Crystal, Symmetry, System, Method, Remark, Result, lab value
ceria (CeO2), Fm-3m, -, B3LYP, -, elastic stiffness constant C33 373 GPa; elastic stiffness constant C44 49.5 GPa; elastic stiffness constant C66 49.5 GPa, "C44 60 GPa (fluorite, single crystal, 298 K)"
a-Ta0.51Ti0.49O2.255, -, -, r2SCAN+rVV10, a learned potential made the glass, mass per unit volume 6.12 g/cm³, -
lithium protactinium neptunium telluride (Li3PaNp2Te6), "C2/m, no. 12", -, r2SCAN+rVV10, -, average Bader charge of Li 0.91 e; average Bader charge of Pa 1.81 e; average Bader charge of Np 1.59 e; average Bader charge of Te -1.28 e, -
Ga2Te2Se, "Cc, no. 9", at 300 K, r2SCAN+rVV10, -, lattice thermal conductivity 2.3 W/mK; kL (no isotope scattering) 2.3 W/mK; lattice thermal conductivity at a grain size of 100 nm 1.4 W/mK; phonon thermal diffusivity 1.7 mm²/s; isochoric volumetric heat capacity 1.35 MJ/(m³ K); anharmonic phonon linewidth as a percentage of phonon frequency (weighted by heat capacity) 1.2, -